We ran r²SCAN+rVV10 on NbO2Br in Ama2 and found that its unit cell volume (Z = 4) is 309.3 Å³.
We ran PBE+D3(BJ) on SnZrSSe3 in P3m1 and found that its unit cell volume is 146.6 Å³ and its number of formula units Z is 1.
When YAlO3 in Pnma is calculated with r²SCAN+rVV10, the conventional cell volume is 202.0 Å³, the number of formula units Z is 4 and the volume per atom is 10.10 Å³.
When NiAg2Al3 in P4/mmm is calculated with GGA-PBE, the cell volume V is 90.58 Å³ and the number of formula units Z is 1.
When CaGa2As2O7 in R32 is calculated with MACE-MPA-0 (machine-learned potential), the volume of the conventional unit cell (hexagonal axes, 36 atoms) is 577.7 Å³.
When InAu7O4 in C2/m is calculated with GGA-PBEsol, the cell volume V (24 atoms) is 432.2 Å³.
When ScInTe3 in R3m is calculated with vdW-DF-cx, the unit cell volume (hexagonal axes) is 450.2 Å³ and the number of atoms in the cell is 15.
We ran GGA-PBEsol on ordered W0.5Mo0.5Si in P4mm and found that its conventional cell volume (4 atoms) is 55.35 Å³ and its volume per atom is 13.84 Å³.
We ran HSE on AgIn2Sn2 in Fmm2 and found that its unit-cell volume (Z = 4) is 495.5 Å³.
When MnNbP2 in P-3m1 is calculated with PET-OMat-S (machine-learned potential), the volume of the unit cell (Z = 1) is 58.88 Å³.
We ran MACE-MPA-0 (machine-learned potential) on Ru2CoAg in Pmmm and found that its volume of the conventional unit cell (Z = 1) is 56.73 Å³.
When Nb7Ga24Bi in P4/mmm is calculated with r²SCAN, the volume of the conventional unit cell (32 atoms) is 523.2 Å³.
We ran MACE-MPA-0 (a learned potential that was trained on PBE), at its own relaxed structure and not DFT's on half-Heusler TiCoSn and found that its volume of the unit cell (12 atoms) is 207.0 Å³.
We ran DFT-LDA on Ag2CuSbSe4 in I-4 and found that its cell volume is 392.7 Å³, its number of atoms in the cell is 16 and its volume per atom is 24.54 Å³.
We ran GGA-PBEsol on PrRu2P2 in I4/mmm and found that its unit-cell volume is 156.5 Å³ and its number of formula units Z is 2.
We ran r²SCAN+D4 on half-Heusler YPtSb and found that its cell volume is 283.0 Å³ and its number of atoms in the cell is 12.
When Ra4Al2O7 in P21/c is calculated with r²SCAN, the conventional cell volume is 1428 Å³ and the number of atoms in the cell is 78.
We ran GGA-PBEsol on Co2P in Pnma and found that its conventional cell volume is 122.6 Å³ and its number of formula units Z is 4.
When CdZn5S6 in P3m1 is calculated with PW91, the conventional cell volume (12 atoms) is 256.4 Å³ and the volume per atom is 21.36 Å³.
We ran r²SCAN on Ni2Pt in C2/m and found that its cell volume V is 148.4 Å³ and its number of formula units Z is 4.
We ran GGA-PBE on Tm2MnB2 in Pnma and found that its unit cell volume is 333.8 Å³ and its number of formula units Z is 4.
We ran GGA-PBEsol on HfBC in P-6m2 and found that its volume of the conventional unit cell (Z = 1) is 27.53 Å³.
We ran GGA-PBEsol on TaSiC2 in P63mc and found that its conventional cell volume is 97.44 Å³ and its number of atoms in the cell is 8.
We ran r²SCAN+U on MnV2F6 in P42/mnm and found that its volume of the unit cell is 229.0 Å³ and its number of formula units Z is 2.
We ran PET-OMat-S (machine-learned potential) on Ga3Al4BN8 in P3m1 and found that its conventional cell volume is 168.0 Å³ and its number of formula units Z is 1.
When Cd2Sn2S3Te in Cm is calculated with SevenNet-0 (machine-learned potential), the cell volume V is 423.3 Å³, the number of formula units Z is 2 and the volume per atom is 26.46 Å³.
When wurtzite BP is calculated with r²SCAN, the cell volume V is 46.55 Å³ and the number of atoms in the cell is 4.
We ran r²SCAN+rVV10 on CsNO3 in Pmmn and found that its cell volume V is 167.5 Å³ and its number of formula units Z is 2.
When zinc blende SiGe is calculated with GFN1-xTB (tight binding), the cell volume V is 185.1 Å³, the number of formula units Z is 4 and the volume per atom is 23.14 Å³.
We ran GFN1-xTB (tight binding) on IrNi3Si8 in P4/mmm and found that its cell volume is 184.2 Å³ and its number of atoms in the cell is 12.
When MgAlGaO4 in Cmc21 is calculated with r²SCAN, the volume of the conventional unit cell is 250.4 Å³ and the number of formula units Z is 4.
When V4Ni2P3 in Amm2 is calculated with r²SCAN, the unit cell volume is 215.1 Å³ and the number of formula units Z is 2.